Computed values

crystal	space group	case	functional	remark	result
ordered inverse spinel Mg2TiO4	-	missing Ti atom	HSE	further charges may be stable	acceptor ionization energy (0/-) 2.10 eV; acceptor level (0/-) below Ec 3.14 eV; double acceptor level (-/2-) above Ev 2.36 eV; double acceptor level (-/2-) below Ec 2.88 eV; triple acceptor level (2-/3-) above Ev 2.84 eV; triple acceptor level (2-/3-) below Ec 2.39 eV
In3AsSe6	P-1	Se self-interstitial	HSE	-	transition level (2+/0) above Ev 0.37 eV; transition level (2+/0) below Ec 1.04 eV
magnesium cadmium telluride Mg2CdTe3	Cc	Te-on-Cd antisite	HSE	further charges may be stable	double donor level (2+/+) above Ev 0.34 eV; double donor level (2+/+) below Ec 2.37 eV; donor level (+/0) above Ev 0.71 eV; donor ionization energy (+/0) 2.00 eV; transition level (0/2-) above Ev 1.87 eV; transition level (0/2-) below Ec 0.84 eV
strontium yttrium gallium oxide Sr6Y2Ga4O15	C2	Mn on the Ga site, 4c lattice site at (0.01, 0.51, 0.23) in reduced coordinates	r2SCAN with HSE06 band edges	further charges may be stable	double donor level (2+/+) above Ev 2.30 eV; double donor level (2+/+) below Ec 2.93 eV; donor level (+/0) above Ev 2.60 eV; donor ionization energy (+/0) 2.64 eV; acceptor ionization energy (0/-) 3.41 eV; acceptor level (0/-) below Ec 1.82 eV